Computed values

compound	space group	case	theory	remark	result
SnIrS	P21/c	hole transport	HSE06 + spin-orbit coupling	-	highest power factor over relaxation time (300 K) 3.9 ×10¹⁰ W/(m K² s); highest power factor over relaxation time (600 K) 13 ×10¹⁰ W/(m K² s); highest power factor over relaxation time (900 K) 25 ×10¹⁰ W/(m K² s)
Na8SnSi6O18	R-3m	electrons	HSE06 + spin-orbit coupling	-	highest power factor over relaxation time (300 K) 2.9 ×10¹⁰ W/(m K² s); highest power factor over relaxation time (600 K) 7.9 ×10¹⁰ W/(m K² s); highest power factor over relaxation time (900 K) 14 ×10¹⁰ W/(m K² s)
Zn4(P2S6)3	C2/m	n-type carriers	r2SCAN + spin-orbit coupling	-	highest power factor over relaxation time (300 K) 6.5 ×10¹⁰ W/(m K² s); highest power factor over relaxation time (600 K) 6.6 ×10¹⁰ W/(m K² s); highest power factor over relaxation time (900 K) 5.5 ×10¹⁰ W/(m K² s)
KAs4O6Br	P6/mmm	n-type carriers	r2SCAN + spin-orbit coupling	-	highest power factor over relaxation time (with a coefficient of at least 100 microvolt per K, 300 K) 20 ×10¹⁰ W/(m K² s)
CaCd2As2	P-3m1	hole transport	r2SCAN + spin-orbit coupling	The undoped crystal's own electrons and holes change the coefficient by 10 μV/K or more up to 10¹⁸ per cm³ at 900 K, and the second set's often at heavier doping and lower temperature too. Those values hang on the gap, and on giving electrons and holes the same relaxation time. r2SCAN usually makes a gap too narrow. HSE06 gives these bands a gap of 0.87 eV	highest power factor over relaxation time (with a coefficient of at least 100 microvolt per K, 600 K) 20 ×10¹⁰ W/(m K² s)
Cs2HgO2	I4/mmm	hole transport	HSE06 + spin-orbit coupling	-	highest power factor over relaxation time (300 K) 25 ×10¹⁰ W/(m K² s); highest power factor over relaxation time (600 K) 51 ×10¹⁰ W/(m K² s); highest power factor over relaxation time (900 K) 62 ×10¹⁰ W/(m K² s)
MgZnO2	I-42d	hole transport	r2SCAN + spin-orbit coupling	-	highest power factor over relaxation time (300 K) 24 ×10¹⁰ W/(m K² s); highest power factor over relaxation time (600 K) 50 ×10¹⁰ W/(m K² s); highest power factor over relaxation time (900 K) 61 ×10¹⁰ W/(m K² s)
MgGa2SnN4	I-42m	n-type carriers	HSE06 + spin-orbit coupling	-	highest power factor over relaxation time (300 K) 1.7 ×10¹⁰ W/(m K² s); highest power factor over relaxation time (600 K) 4.8 ×10¹⁰ W/(m K² s); highest power factor over relaxation time (900 K) 8.6 ×10¹⁰ W/(m K² s)
SrCaZnAsP	Cmc21	n-type carriers	r2SCAN + spin-orbit coupling	-	highest power factor over relaxation time (with a coefficient of at least 100 microvolt per K, 300 K) 4.0 ×10¹⁰ W/(m K² s); highest power factor over relaxation time (with a coefficient of at least 100 microvolt per K, 600 K) 12 ×10¹⁰ W/(m K² s); highest power factor over relaxation time (with a coefficient of at least 100 microvolt per K, 900 K) 23 ×10¹⁰ W/(m K² s)
lacroixite (NaAl(PO4)F)	-	n-type carriers	r2SCAN + spin-orbit coupling	-	highest power factor over relaxation time (300 K) 2.9 ×10¹⁰ W/(m K² s); highest power factor over relaxation time (600 K) 8.1 ×10¹⁰ W/(m K² s); highest power factor over relaxation time (900 K) 15 ×10¹⁰ W/(m K² s)
CsCl-type TiOs	-	hole transport	HSE06 + spin-orbit coupling	-	highest power factor over relaxation time (300 K) 0.12 ×10¹⁰ W/(m K² s); highest power factor over relaxation time (600 K) 0.57 ×10¹⁰ W/(m K² s); highest power factor over relaxation time (900 K) 1.9 ×10¹⁰ W/(m K² s)
silicon ditelluride	P21/c	hole transport	HSE06 + spin-orbit coupling	-	highest power factor over relaxation time (with a coefficient of at least 100 microvolt per K, 300 K) 3.0 ×10¹⁰ W/(m K² s)
Ba3BN3	P4/mmm	n-type carriers	HSE06 + spin-orbit coupling	-	highest power factor over relaxation time (with a coefficient of at least 100 microvolt per K, 300 K) 3.6 ×10¹⁰ W/(m K² s); highest power factor over relaxation time (with a coefficient of at least 100 microvolt per K, 600 K) 11 ×10¹⁰ W/(m K² s)
zinc-blende ZnS	F-43m	holes	r2SCAN + spin-orbit coupling	-	highest power factor over relaxation time (300 K) 17 ×10¹⁰ W/(m K² s); highest power factor over relaxation time (600 K) 48 ×10¹⁰ W/(m K² s); highest power factor over relaxation time (900 K) 86 ×10¹⁰ W/(m K² s)
SnTeSe4	P2/m	n-type carriers	r2SCAN + spin-orbit coupling	The undoped crystal's own electrons and holes change the coefficient by 10 μV/K or more up to 10¹⁹ per cm³ at 300 K, up to 10²⁰ at 600 K and up to 10²⁰ at 900 K, and the second set's often at heavier doping and lower temperature too. Those values, of which some even have their sign reversed, hang on the overlap, and on giving electrons and holes the same relaxation time. r2SCAN can close a real gap. HSE06 gives these bands a gap of 0.22 eV	highest power factor over relaxation time (300 K) 2.6 ×10¹⁰ W/(m K² s); highest power factor over relaxation time (600 K) 9.8 ×10¹⁰ W/(m K² s); highest power factor over relaxation time (900 K) 20 ×10¹⁰ W/(m K² s)
Sr4Zr3O10	I4/mmm	hole transport	HSE06 + spin-orbit coupling	-	highest power factor over relaxation time (300 K) 12 ×10¹⁰ W/(m K² s); highest power factor over relaxation time (600 K) 26 ×10¹⁰ W/(m K² s); highest power factor over relaxation time (900 K) 37 ×10¹⁰ W/(m K² s)
IrGeP	Pmn21	electrons	r2SCAN + spin-orbit coupling	The undoped crystal's own electrons and holes change the coefficient by 10 μV/K or more up to 10¹⁸ per cm³ at 300 K, up to 10²⁰ at 600 K and up to 10²⁰ at 900 K, and the second set's often at heavier doping and lower temperature too. Those values, of which some even have their sign reversed, hang on the gap, and on giving electrons and holes the same relaxation time. r2SCAN usually makes a gap too narrow. HSE06 gives these bands a gap of 0.45 eV	highest power factor over relaxation time (300 K) 10 ×10¹⁰ W/(m K² s); highest power factor over relaxation time (600 K) 26 ×10¹⁰ W/(m K² s); highest power factor over relaxation time (900 K) 44 ×10¹⁰ W/(m K² s)
MgCd2O3	Cmc21	hole transport	HSE06 + spin-orbit coupling	-	highest power factor over relaxation time (300 K) 14 ×10¹⁰ W/(m K² s); highest power factor over relaxation time (600 K) 32 ×10¹⁰ W/(m K² s); highest power factor over relaxation time (900 K) 38 ×10¹⁰ W/(m K² s)
BiInSe3	R3m	hole transport	r2SCAN + spin-orbit coupling	The undoped crystal's own electrons and holes change the coefficient by 10 μV/K or more up to 10¹⁸ per cm³ at 600 K and up to 10¹⁹ at 900 K, and the second set's often at heavier doping and lower temperature too. Those values hang on the gap, and on giving electrons and holes the same relaxation time. r2SCAN usually makes a gap too narrow. HSE06 gives these bands a gap of 0.64 eV	highest power factor over relaxation time (with a coefficient of at least 100 microvolt per K, 300 K) 3.2 ×10¹⁰ W/(m K² s); highest power factor over relaxation time (with a coefficient of at least 100 microvolt per K, 600 K) 24 ×10¹⁰ W/(m K² s)
PtTi3S8	R-3m	hole transport	HSE06 + spin-orbit coupling	-	highest power factor over relaxation time (with a coefficient of at least 100 microvolt per K, 300 K) 9.6 ×10¹⁰ W/(m K² s)
Ag6SiO4(SeO4)	I41/amd	n-type carriers	r2SCAN + spin-orbit coupling	The undoped crystal's own electrons and holes change the coefficient by 10 μV/K or more up to 10¹⁹ per cm³ at 300 K, up to 10²⁰ at 600 K and up to 10²⁰ at 900 K, and the second set's often at heavier doping and lower temperature too. Those values hang on the gap, and on giving electrons and holes the same relaxation time. r2SCAN can close a real gap. HSE06 gives these bands a gap of 0.81 eV	highest power factor over relaxation time (300 K) 2.8 ×10¹⁰ W/(m K² s); highest power factor over relaxation time (600 K) 8.2 ×10¹⁰ W/(m K² s); highest power factor over relaxation time (900 K) 15 ×10¹⁰ W/(m K² s)
Na2AuBi	Cmcm	holes	HSE06 + spin-orbit coupling	-	highest power factor over relaxation time (300 K) 23 ×10¹⁰ W/(m K² s); highest power factor over relaxation time (600 K) 53 ×10¹⁰ W/(m K² s); highest power factor over relaxation time (900 K) 79 ×10¹⁰ W/(m K² s)
Li4UO5	I4/m	holes	r2SCAN + spin-orbit coupling	-	highest power factor over relaxation time (300 K) 11 ×10¹⁰ W/(m K² s); highest power factor over relaxation time (600 K) 24 ×10¹⁰ W/(m K² s); highest power factor over relaxation time (900 K) 33 ×10¹⁰ W/(m K² s)
Hf2N2S	P-3m1	n-type carriers	r2SCAN + spin-orbit coupling	-	highest power factor over relaxation time (300 K) 6.1 ×10¹⁰ W/(m K² s); highest power factor over relaxation time (600 K) 17 ×10¹⁰ W/(m K² s); highest power factor over relaxation time (900 K) 31 ×10¹⁰ W/(m K² s)